crystal & symmetry & functional & result \\
\hline
AlAs & - & HSE06 & hole density-of-states effective mass (HSE06) 0.91 m₀; valence band complexity factor Nv*K* from HSE06 2.1; smallest principal hole effective mass (HSE06) 0.56 m₀; HSE06 hole effective mass along the heaviest direction 0.56 m₀; minimum same-k energy spacing between the topmost valence band and the next near the valence band maximum in HSE06 0.00 eV; assured HSE06 complexity factor for holes 2.1 \\
BiInTe & Pnma & HSE06 with spin-orbit coupling where it matters, at 300 K & hole density-of-states effective mass (HSE06) 0.84 m₀ \\